First-principles data

Pm-3m LaSn3(100) on P213 RuGe(100); r2SCAN+rVV10; closest atomic contact across the interface 2.59 Å; interface dipole potential -1.44 eV
Pnnm OsP2(101) on F-43m GaAs(100); r2SCAN+rVV10; closest atomic contact across the interface 2.22 Å